DFT results

| compound | space group | method | result |
|---|---|---|---|
| MgHg4Te5 | I-4 | r2SCAN+rVV10 | cell volume (20 atoms) 688.8 Å³ |
| Cd3ZnS4 | P-43m | AM05 | cell volume V (8 atoms) 186.3 Å³ |
| AsCl5 | Pmmn | r2SCAN+D4 | unit-cell volume (12 atoms) 337.7 Å³ |
| Ag2Te2Se | C2/m, #12 | optB88-vdW | unit cell volume (10 atoms) 276.6 Å³; volume per atom 27.66 Å³ |
| MnNbSi | P-62m, #189 | r2SCAN | unit-cell volume (9 atoms) 129.2 Å³; volume per atom 14.36 Å³ |
| GeSi | C2/m, #12 | r2SCAN | unit cell volume 527.3 Å³; number of formula units Z 12 |
| rock-salt PaC | - | r2SCAN | unit cell volume 131.6 Å³; number of atoms in the cell 8 |
| Pt2LaSi | R-3m, #166 | PBEsol | cell volume V (hexagonal axes) 238.8 Å³; number of formula units Z 3 |
| Ga2SeS | P3m1, #156 | r2SCAN+D4 | unit cell volume 92.72 Å³; number of atoms in the cell 4 |
| SnCl2F2 | P-1, #2 | r2SCAN+rVV10 | unit cell volume 221.3 Å³; number of atoms in the cell 10; volume per atom 22.13 Å³ |
| C16H13ClOS | Cc | r2SCAN+rVV10 | cell volume V 1304 Å³; number of atoms in the cell 128; volume per atom 10.19 Å³ |
| PuCa3Na2O6 | C2/m, #12 | r2SCAN+U | unit cell volume (Z = 2) 328.3 Å³; volume per atom 13.68 Å³ |
| CuNb5 | Cmmm, #65 | vdW-DF-cx | conventional cell volume (Z = 2) 200.6 Å³ |
| Cd2AsN3 | Cmc21, #36 | r2SCAN | cell volume (24 atoms) 339.4 Å³ |
| RbKAuAs | P21/m | LDA | volume of the conventional unit cell 226.9 Å³; number of formula units Z 2; volume per atom 28.36 Å³ |
| InPt2Lu2 | P4/mbm, #127 | HSE06 | cell volume V (10 atoms) 211.1 Å³ |
| Pb4Ge3Si3 | Imm2, #44 | PBEsol | volume of the conventional unit cell (20 atoms) 568.4 Å³ |
| IrAgO3 | F-43m, #216 | r2SCAN | unit cell volume (80 atoms) 1022 Å³ |
| Pd2CuAl | P4/mmm | r2SCAN+rVV10 | cell volume V (Z = 1) 53.75 Å³; volume per atom 13.44 Å³ |
| Ga2Ni2MgLa | P-3m1, #164 | HSE06 | unit cell volume 108.9 Å³; number of formula units Z 1; volume per atom 18.15 Å³ |
| PdNiTi2 | Pmmn, #59 | r2SCAN | conventional cell volume 115.3 Å³; number of formula units Z 2 |
| HfCu2RbCl8 | P-1, #2 | r2SCAN+rVV10 | unit cell volume 315.2 Å³; number of atoms in the cell 12 |
| AuAg2Mg2 | C2/m, #12 | r2SCAN | cell volume 176.2 Å³; number of atoms in the cell 10 |
| IrCuHf2 | Fm-3m, #225 | PBEsol | unit cell volume 268.3 Å³; number of atoms in the cell 16 |
| Nb6W | C2/m, #12 | PET-OMAD-S (machine-learned potential) | unit cell volume 241.3 Å³; number of atoms in the cell 14 |
| PdBaSb | I41md, #109 | r2SCAN+rVV10 | unit cell volume 349.9 Å³; number of formula units Z 4 |
| InAgBa3 | Cmcm, #63 | r2SCAN+rVV10 | volume of the unit cell 827.6 Å³; number of atoms in the cell 20 |
| WPt3In2 | P4/mmm | PBEsol | unit-cell volume 99.32 Å³; number of atoms in the cell 6 |
| TiZrTe4 | C2/m, #12 | rVV10 | volume of the conventional unit cell 356.9 Å³; number of atoms in the cell 12 |
| diamond-cubic Ge | Fd-3m, #227 | PBE | unit cell volume 191.2 Å³; number of atoms in the cell 8; volume per atom 23.90 Å³ |
| SnZnPdIr | I-4m2, #119 | r2SCAN | unit cell volume 124.4 Å³; number of atoms in the cell 8 |
| RbCs6SbTe | P-6, #174 | PBE | volume of the conventional unit cell 602.8 Å³; number of atoms in the cell 9; volume per atom 66.98 Å³ |